Br2 Ga1 (Pnna); r2SCAN+rVV10; B/G 1.99; speed of longitudinal sound waves 2.37 km s⁻¹; transverse acoustic velocity 1.30 km s⁻¹; Debye velocity 1.45 km s⁻¹; Debye temperature θD 138 K; κph,min 0.28 W/mK
Ca1 Hf4 Rh5 (P4/mmm); r2SCAN meta-GGA (remark: metallic, and in good metals electrons carry most of the heat); B/G 2.74; speed of longitudinal sound waves 4.02 km s⁻¹; transverse acoustic velocity 1.99 km s⁻¹; Debye velocity 2.24 km s⁻¹; Debye temperature θD 254 K; κph,min 0.65 W/mK
ordered Hf0.5Zr0.5Pt3 (P6_3/mmc); r2SCAN meta-GGA (remark: metallic, and in good metals electrons carry most of the heat); B/G 2.22; speed of longitudinal sound waves 4.62 km s⁻¹; transverse acoustic velocity 2.45 km s⁻¹; Debye velocity 2.74 km s⁻¹; Debye temperature θD 322 K; κph,min 0.83 W/mK